{"compound": "SrPtO3", "space_group": "Cmcm", "method": "hybrid DFT (HSE06)", "calculated minimum direct band gap [eV]": 2.82, "calculated energy gap including spin-orbit interaction [eV]": 2.86, "calculated smallest direct gap including spin–orbit coupling (SOC) [eV]": 2.87}